{"formula": "BaGe3O4", "sg": "P-62c, No. 190", "xc": "GGA-PBEsol", "unit cell volume (16 atoms) [Å³]": 263.4, "volume per atom [Å³]": 16.46}
{"formula": "Sr3FeIrO6", "sg": "R-3c", "xc": "CHGNet 0.3.0 (machine-learned potential)", "unit cell volume (hexagonal axes, Z = 6) [Å³]": 923.5}